{"formula": "tetragonal Ba2IrO4", "sg": "I4/mmm, #139", "xc": "BEEF-vdW", "cell volume [Å³]": 223.3, "number of formula units Z": 2}
{"formula": "trigonal Sb3GaP4", "sg": "P3m1, #156", "xc": "HISS+SOC", "cell volume (Z = 1) [Å³]": 250.7}
{"formula": "Cu", "sg": "Fm-3m", "xc": "LDA", "cell volume (4 atoms) [Å³]": 43.45}
{"formula": "trigonal Ba3SSe2", "sg": "P-3m1, #164", "xc": "r2SCAN", "cell volume (Z = 1) [Å³]": 212.7}
{"formula": "spinel CoRh2O4", "xc": "r2SCAN+U", "cell volume [Å³]": 620.5, "number of atoms in the cell": 56, "volume per atom [Å³]": 11.08}
{"formula": "orthorhombic ZrPdSb", "sg": "Pnma, #62", "xc": "r2SCAN", "cell volume (12 atoms) [Å³]": 236.6, "volume per atom [Å³]": 19.71}
{"formula": "Mn2PtO6", "sg": "P21212", "xc": "r2SCAN+U", "cell volume (18 atoms) [Å³]": 175.5}
{"formula": "L10 CoPt", "xc": "EAM (force field)", "cell volume [Å³]": 25.76, "number of formula units Z": 1}